Calculated properties

When Y2SeS2 (space group Immm) is calculated with r²SCAN+rVV10, the conventional cell volume is 272.8 Å³ and the number of atoms in the cell is 10.
We ran DFT-PBEsol on Ni2MnMgN (space group P4/mmm) and found that its conventional cell volume (5 atoms) is 54.46 Å³.
When Cs2USe4 (space group I4/mmm) is calculated with r²SCAN+D4, the conventional cell volume (Z = 2) is 526.8 Å³ and the volume per atom is 37.63 Å³.
We ran MACE-MPA-0 (machine-learned potential) on Sn2Ag3Cu3 (space group R3m) and found that its conventional cell volume (hexagonal axes) is 410.3 Å³, its number of formula units Z is 3 and its volume per atom is 17.10 Å³.
When LaMnInO5 (space group Pbam) is calculated with r²SCAN+U, the conventional cell volume is 414.7 Å³, the number of atoms in the cell is 32 and the volume per atom is 12.96 Å³.
When Li7Rh (space group Fm-3m) is calculated with SCAN+rVV10, the conventional cell volume is 484.3 Å³ and the number of atoms in the cell is 32.
We ran DFT-PBEsol on NbNaO2 (space group P63/mmc) and found that its conventional cell volume is 86.56 Å³, its number of atoms in the cell is 8 and its volume per atom is 10.82 Å³.
When Al3Mn4Ta (space group P4/mmm) is calculated with PET-OMat-S (machine-learned potential), the conventional cell volume is 105.7 Å³ and the number of formula units Z is 1.
We ran EAM (force field) on FeCo2Ni (space group I-4m2) and found that its conventional cell volume is 89.55 Å³ and its number of formula units Z is 2.
We ran DFT-PBEsol on CdTiN2 (space group R-3m) and found that its conventional cell volume (hexagonal axes, 12 atoms) is 133.9 Å³ and its volume per atom is 11.15 Å³.
We ran DFT-HSE06 on ZnHg2F6 (space group R-3) and found that its conventional cell volume (hexagonal axes, 27 atoms) is 416.9 Å³.
When PtTi3B4 (space group Pmmm) is calculated with PET-OMat-S (machine-learned potential), the conventional cell volume is 82.71 Å³, the number of atoms in the cell is 8 and the volume per atom is 10.34 Å³.